Compound	Space group	Method	Result
FeCo4Mn	P3m1	r2SCAN meta-GGA	cell volume V 68.97 Å³; number of formula units Z 1; volume per atom 11.50 Å³
NbAl2C2	R-3m	PET-OMAD-S (machine-learned potential)	volume of the conventional unit cell (hexagonal axes, 15 atoms) 176.4 Å³
NaP2N3F2	Cm	HSE06 hybrid DFT	cell volume V 230.4 Å³; number of formula units Z 2; volume per atom 14.40 Å³
YScF6	P-3m1	DFT (PBE)	unit cell volume (Z = 1) 109.6 Å³